First-principles data

formula; symmetry; theory; lowest optical phonon at the zone centre (negative if imaginary) [cm⁻¹]
NbV5C3; P31m, trigonal; PET-OMAD-S (machine-learned potential); 207.1
MoWAl; Cmcm, orthorhombic; HSE06; -53.34